According to HSE06 + SOC, cubic trisodium antimonide has a Seebeck coefficient S of the undoped material at 600 K of -618 uV/K and a Seebeck coefficient S of the undoped material at 900 K of -416 uV/K.
At the r2SCAN+U and HSE06 level, WCoGdNaO₆ (P2₁) (remark: signs depend on the cell's orientation) shows a piezoelectric modulus d34 of 7.0 pC/N and a piezoelectric modulus d36 of 0.6 pC/N.
According to r2SCAN+rVV10, GaLa₄PS₂ (P2/m) has a ⟨ε_2^inter⟩ (800–2500 nm) of 21.
At the DFT (r2SCAN) level, ThW₂O₈ (thorium(IV) tungstate) (C2/c) shows a ΔH_f of -2.8 eV atom⁻¹. Experimentally, ThW2O8 (phase not stated) has a formation enthalpy of -710.8 kcal/mol, or -2.802 eV/atom.
According to DFT (r2SCAN), a (010)-oriented Al₂La₂Ge surface (Cmcm) (La-terminated, with Ge beneath) has an E_surf of 0.6 J/m².
According to hybrid DFT (HSE06), FeIr3 (P63/mmc) (remark: not the ground state; doubtful) has an atomic volume of 14 Å³/atom.
According to DFT (r2SCAN), ordered MgIn₃.₇₅Ga₀.₂₅ (P4/mmm) has a bulk elastic modulus of 45 GPa.
According to DFT (r2SCAN), GeP₄ (P2₁/c) has an elastic tensor component C44 of 32.9 GPa, an elastic tensor component C55 of 18.8 GPa, an elastic tensor component C66 of 39.4 GPa, an elastic tensor component C15 of 3.1 GPa, an elastic tensor component C25 of 6.6 GPa and an elastic tensor component C35 of -10.8 GPa.
According to DFT (r2SCAN), a (111)-oriented AlNi₉Lu₂ surface (Cmmm) has an E_surf of 2.1 J/m².
At the r2SCAN+rVV10 with HSE06 band edges level, the 2D heterostructure ScOBr/W₀.₇₅Mo₀.₂₅S₂ (remark: this method failed a lab check: barrier for holes) shows a barrier height for holes going from W0.75Mo0.25S2 to ScOBr of 2.15 eV.
According to DFT (r2SCAN), CuPt₄Ca₂P₃ (P4̄m2) has a NN Pt–P separation of 2.29 Å, a NN Pt–Cu separation of 2.45 Å and a NN Ca–Cu separation of 3.15 Å.
At the hybrid DFT (HSE06) level, PuCl₄F (I4/m) shows a calculated E_g^dir of 2.19 eV.
At the r2SCAN+rVV10 shifted to the HSE06 gap level, InK₂CsBr₄ (P2/m) shows a photon energy hν at the 1 per micron onset of direct absorption of 4.08 eV, a calculated absorption onset relative to the band gap of 0.14 eV, a photon energy hν at the 10 per micron onset of direct absorption of 4.43 eV, an α_dir(589 nm) of 0.00 per μm and a theoretical maximum power conversion efficiency of a 0.5 μm thick solar cell from direct absorption of 0.0 %.
According to DFT (r2SCAN), Fe₂Rb₃S₄ (Pnma) has an AFM ordering temperature (T_N) of 97 K, a mean-field transition temperature T_MF of 971 K, a Curie-Weiss temperature θ_CW of -382 K, a magnon bandwidth of 121 meV, a fastest spin-wave speed of 34 km/s and a lowest magnon propagation speed of 6.8 km/s.
According to r2SCAN + SOC, Hf2Co7 (Fmmm) has a m_orb(Hf) for M ∥ c of -0.020 μB.
At the r2SCAN+rVV10 level, RbSbS₂ (P1̄) shows a ΔH_f of -0.9 eV atom⁻¹.